Computed values

DFT-r2SCAN run on Rh₅Ca₂B₄ [No. 69] finished: bulk elastic modulus = 171 GPa
DFT-r2SCAN run on Pt₇MgCa₂P₃ [No. 119] finished: Ca 3d partial density of states at the Fermi level per eV per Ca atom = 0.14, Pt 5d partial density of states at the Fermi level per eV per Pt atom = 0.24, P 3p partial density of states at the Fermi level per eV per P atom = 0.30
MVS run on PdNiSr₂Te₄ [No. 12] finished: DOS near EF (about ±0.2 eV) = 0.396 states/eV per atom
DFT-HSE06 run on NaAgGaF6 [P42nm] finished: magnitude of the largest Ag magnetic moment within atomic spheres = 0.66 Bohr magnetons
DFT-r2SCAN run on amorphous Fe85.4B13.2Hf1.4 (remark: a learned potential made the glass) finished: specific heat capacity in the harmonic approximation at 100 K = 0.232 kJ/(kg K), specific heat capacity in the harmonic approximation at 150 K = 0.326 kJ/(kg K), specific heat capacity in the harmonic approximation at 200 K = 0.379 kJ/(kg K), specific heat capacity in the harmonic approximation at 250 K = 0.411 kJ/(kg K), specific heat capacity in the harmonic approximation at 300 K = 0.431 kJ/(kg K), specific heat capacity in the harmonic approximation at 400 K = 0.455 kJ/(kg K)
r2SCAN+rVV10 run on ThCuNaTe₃ [No. 63] finished: ΔEf = -1.05 eV/atom
DFT (LDA) run on face-centered tetragonal In finished: DOS near EF (about ±0.4 eV) = 0.451 states/eV per atom, highest Γ-point phonon frequency of the simulation cell = 123.2 cm^-1
r2SCAN + spin-orbit coupling run on SnNi₈Ca₃ [No. 160] finished: spin-only magnetisation = 0.09 T
r2SCAN+rVV10 run on VNi₃(112) [I4/mmm]/ScAlCO(101̄1) [R3̄m] (remark: this method failed a lab check: work of separation) finished: interfacial work of separation = 3.28 J/m^2
DFT-r2SCAN run on AlZn₂Au₄Sr [No. 166] finished: electric field gradient Vzz at Sr = -0.64 ×10²¹ V/m², EFG asymmetry parameter η at the Sr site = 0.00, Sr quadrupolar coupling constant CQ (absolute value) = 4.75 MHz, highest ν_NQR(Sr) = 0.791 MHz, electric field gradient Vzz at Zn = 4.07 ×10²¹ V/m², EFG asymmetry parameter η at the Zn site = 0.00
DFT-r2SCAN run on Ni₂Ir₃La [No. 191] finished: cell parameter a = 5.275 Å, lattice constant c = 4.035 Å, crystallographic density Dx = 14.23 g/cm^3, mean distance to the closest neighbouring atom = 2.614 Å
r2SCAN+rVV10 run on ULiI₄ [No. 12] finished: ΔE_hull = 50 meV/atom, cohesive energy = 3.48 eV/atom, crystallographic density Dx = 5.35 g/cm^3, DFT+SOC formation energy = -1.200 eV/atom
DFT-r2SCAN run on GaCrV [No. 107] finished: band gap pressure coefficient = 13.8 meV/GPa, calculated slope of Eg versus the natural logarithm of volume = -1.68 eV, calculated direct band gap deformation potential ∂Eg,dir/∂ln V = 2.39 eV, log-log slope of magnetic moment versus volume = 1.89, K = 121 GPa
DFT-r2SCAN run on Sc₃S [No. 63] finished: ε″ (interband, 0.5 eV) = 34, ε″ (interband, 0.75 eV) = 30, ε″ (interband, 1 eV) = 23, ε″ (interband, 1.25 eV) = 22, ε″ (interband, 1.5 eV) = 19, ε″ (interband, 2 eV) = 15
DFT-r2SCAN run on SnZn₂Ni₈ [No. 12] finished: nickel 3d occupation number per atom = 8.9, normalized first moment of the occupied Ni 3d projected density of states about EF = -1.88 eV, zinc 3d occupation number per atom = 10, normalized first moment of the occupied Zn 3d projected density of states about EF = -7.42 eV, tin 5s occupation number per atom = 1.4, normalized first moment of the occupied Sn 5s projected density of states about EF = -8.91 eV
DFT-r2SCAN run on AlB2-type VB₂ [No. 191], uniaxial strain ∥ [0001]: +3%, transverse dimensions constant finished: mean distance to the closest neighbouring atom = 1.922 Å, shortest B–neighbor distance in the first coordination shell = 1.723 Å, longest B–neighbour distance in the first coordination sphere = 1.723 Å